Calculated properties

formula, space group, case, method, electronic heat capacity coefficient [mJ/(mol K²)]
Ni5Cu2Au2, Immm, +2% biaxial strain in the (001) plane, PBEsol+DMFT, 80.541
LaZrMn4, F-43m, (1+1) SL, PBEsol+DMFT, 98.76